Boltzmann equation in r2SCAN gives Ag₂In₂GeS₆ (Cc) a relative coherence contribution to the lattice thermal conductivity at 300 K (BTE, r2SCAN) of 22.78 %, a lattice thermal conductivity anisotropy ratio κ_max/κ_min at 300 K (BTE, r2SCAN) of 1.52, a lattice contribution to the thermal conductivity along the least conducting axis at 300 K, calculated by solving the BTE with the r²SCAN functional of 0.53 W/m·K, a mean relative phonon linewidth at 300 K (BTE, r2SCAN) of 5.31 % and an isotropic average of the lattice thermal conductivity tensor at 300 K (Boltzmann transport, r2SCAN meta-GGA) of 0.65 W/m·K.
Boltzmann equation in r2SCAN gives Ca4TeS3 (Pm-3m) a relative coherence contribution to the lattice thermal conductivity at 300 K (BTE, r2SCAN) of 3.99 %, a lattice thermal conductivity anisotropy ratio κ_max/κ_min at 300 K (BTE, r2SCAN) of 1.00, a lattice contribution to the thermal conductivity along the least conducting axis at 300 K, calculated by solving the BTE with the r²SCAN functional of 5.61 W/m·K, a mean relative phonon linewidth at 300 K (BTE, r2SCAN) of 2.44 %, an isotropic average of the lattice thermal conductivity tensor at 300 K (Boltzmann transport, r2SCAN meta-GGA) of 5.61 W/m·K and a direction-averaged κ_L (r2SCAN, 300 K, 20 nm grains) of 2.37 W/m·K.
Boltzmann equation in r2SCAN predicts that MgPtO₃ (C2/m) has a relative coherence contribution to the lattice thermal conductivity at 300 K (BTE, r2SCAN) of 0.92 %, a lattice thermal conductivity anisotropy ratio κ_max/κ_min at 300 K (BTE, r2SCAN) of 1.65, a lattice contribution to the thermal conductivity along the least conducting axis at 300 K, calculated by solving the BTE with the r²SCAN functional of 17.57 W/m·K, a mean relative phonon linewidth at 300 K (BTE, r2SCAN) of 1.01 % and an average κ_L (r2SCAN, 300 K) of 24.6 W/m·K.
Boltzmann equation in r2SCAN predicts that Ca₃Nb₂O₈ (I4₁/a) has a relative coherence contribution to the lattice thermal conductivity at 300 K (BTE, r2SCAN) of 44.00 % and a mean relative phonon linewidth at 300 K (r2SCAN) of 3.9 %.
Boltzmann equation in r2SCAN predicts that CaCdSeS (P3m1) has a relative coherence contribution to the lattice thermal conductivity at 300 K (BTE, r2SCAN) of 2.57 %, a lattice thermal conductivity anisotropy ratio κ_max/κ_min at 300 K (BTE, r2SCAN) of 1.64, a lattice contribution to the thermal conductivity along the least conducting axis at 300 K, calculated by solving the BTE with the r²SCAN functional of 2.62 W/m·K, a mean relative phonon linewidth at 300 K (BTE, r2SCAN) of 3.24 % and an average κ_L (r2SCAN, 300 K) of 3.74 W/m·K.
Boltzmann equation in r2SCAN gives AlSiO₃ (P-31m) a relative coherence contribution to the lattice thermal conductivity at 300 K (BTE, r2SCAN) of 1.00 %, a lattice thermal conductivity anisotropy ratio κ_max/κ_min at 300 K (BTE, r2SCAN) of 2.17, a lattice contribution to the thermal conductivity along the least conducting axis at 300 K, calculated by solving the BTE with the r²SCAN functional of 43.12 W/m·K, a mean relative phonon linewidth at 300 K (r2SCAN) of 0.5 % and an average κ_L (r2SCAN, 300 K) of 76.76 W/m·K.
Boltzmann equation in r2SCAN predicts that orthorhombic distrontium silicide has a relative coherence contribution to the lattice thermal conductivity at 300 K (BTE, r2SCAN) of 9.00 %, a lattice thermal conductivity anisotropy ratio κ_max/κ_min at 300 K (BTE, r2SCAN) of 1.19, a lattice contribution to the thermal conductivity along the least conducting axis at 300 K, calculated by solving the BTE with the r²SCAN functional of 1.39 W/m·K, a mean relative phonon linewidth at 300 K (BTE, r2SCAN) of 2.20 % and an average κ_L (r2SCAN, 300 K) of 1.5 W/m·K.
Boltzmann equation in r2SCAN gives BaBe₂Si₂O₇ (Pmn2₁) a relative coherence contribution to the lattice thermal conductivity at 300 K (BTE, r2SCAN) of 6.03 %, a mean relative phonon linewidth at 300 K (r2SCAN) of 1.1 % and an isotropic average of the lattice thermal conductivity tensor at 300 K (Boltzmann transport, r2SCAN meta-GGA) of 5.81 W/m·K.
Boltzmann equation in r2SCAN predicts that Al2Si2O7 (P21/c) has a relative coherence contribution to the lattice thermal conductivity at 300 K (BTE, r2SCAN) of 2.73 %, a κ_ph anisotropy (most conductive over least conductive direction) at T = 300 K in r2SCAN of 1.26, a κ_lat along the lowest-conductivity axis (T = 300 K, r²SCAN) of 16.84 W/m·K, a mean relative phonon linewidth at 300 K (r2SCAN) of 1.0 % and an isotropic average of the lattice thermal conductivity tensor at 300 K (Boltzmann transport, r2SCAN meta-GGA) of 18.98 W/m·K.
Boltzmann equation in r2SCAN gives AgCuInGaTe₄ (I-4) a relative coherence contribution to the lattice thermal conductivity at 300 K (BTE, r2SCAN) of 2.30 %, a lattice thermal conductivity anisotropy ratio κ_max/κ_min at 300 K (BTE, r2SCAN) of 1.08, a lattice contribution to the thermal conductivity along the least conducting axis at 300 K, calculated by solving the BTE with the r²SCAN functional of 3.45 W/m·K, a mean relative phonon linewidth at 300 K (BTE, r2SCAN) of 2.06 % and an average κ_L (r2SCAN, 300 K) of 3.64 W/m·K.
Boltzmann equation in r2SCAN predicts that Ca₆N₃I₂Cl (P-3m1) has a relative coherence contribution to the lattice thermal conductivity at 300 K (BTE, r2SCAN) of 5.17 %, a lattice thermal conductivity anisotropy ratio κ_max/κ_min at 300 K (BTE, r2SCAN) of 3.48, a lattice contribution to the thermal conductivity along the least conducting axis at 300 K, calculated by solving the BTE with the r²SCAN functional of 1.42 W/m·K, a mean relative phonon linewidth at 300 K (BTE, r2SCAN) of 2.94 %, an isotropic average of the lattice thermal conductivity tensor at 300 K (Boltzmann transport, r2SCAN meta-GGA) of 3.78 W/m·K and a direction-averaged κ_L (r2SCAN, 300 K, 20 nm grains) of 2.3 W/m·K.
Boltzmann equation in r2SCAN+rVV10 predicts that ordered MoTe₀.₅Se₁.₅ (P3m1) has a relative coherence contribution to the lattice thermal conductivity at 300 K (BTE, r2SCAN) of 0.16 %, a lattice thermal conductivity anisotropy ratio κ_max/κ_min at 300 K (BTE, r2SCAN) of 21.84, a lattice contribution to the thermal conductivity along the least conducting axis at 300 K, calculated by solving the BTE with the r²SCAN functional of 1.75 W/m·K, a mean relative phonon linewidth at 300 K (BTE, r2SCAN) of 0.34 % and an isotropically averaged lattice contribution to the thermal conductivity at 300 K (vdW-corrected r2SCAN) of 26.14 W/m·K.